Simulation summary

| Compound | Symmetry | Case | Method | Result |
|---|---|---|---|---|
| MgCuIn | P-62m | - | r²SCAN | C11 135 GPa; C12 45.7 GPa; C13 53.3 GPa; C33 82.6 GPa; C44 30.8 GPa |
| trigonal Y6FeSi2S14 | P3, trigonal | - | r²SCAN | average Y Bader charge 2.05 e; average Fe Bader charge 1.09 e; average Si Bader charge 2.72 e; average S Bader charge -1.34 e |
| monoclinic Gd2Si2O7 (gadolinium disilicate) | C2/m, monoclinic | - | r²SCAN | site-averaged Gd spin moment (incl. induced contributions) 7 μB |
| Pd2Ag3Au6 | C2/m | - | r²SCAN | plasma frequency 6.99 eV; rms Fermi velocity ⟨v_F²⟩^(1/2) 10.4 ×10⁵ m/s; ρλ 10.6 ×10⁻¹⁶ Ω m²; minimum plasma frequency 6.32 eV; largest intraband plasma frequency 7.74 eV; resistivity × MFP along the best axis 8.26 ×10⁻¹⁶ Ω m² |
| monoclinic BaGaB4O8(OH)·H2O | C2/c, monoclinic | - | r²SCAN | energy above the convex hull 1 meV/atom; cohesive energy per atom 5.73 eV atom⁻¹; calculated density 3.34 g/cm3 |
| I41/amd Sn(100) on Pmn21 WTe2(001), fit 2 | - | - | r²SCAN+rVV10 | work of separation 0.436 J m-2; shortest nearest-neighbour distance across the interface 3.21 Å; ΔΦ (Sn relative to WTe2) -0.611 eV |
| chalcopyrite MgSnAs2 | I-42d, tetragonal | Li-on-Mg substitution, in the growth regime where the defect forms most readily | r²SCAN+rVV10 with HSE06 band edges | formation energy ΔE_f with the Fermi level at the center of the bandgap 0.58 eV |
| monoclinic AlGe | Cm, monoclinic | - | r²SCAN | average volume per atom 21 A^3/atom |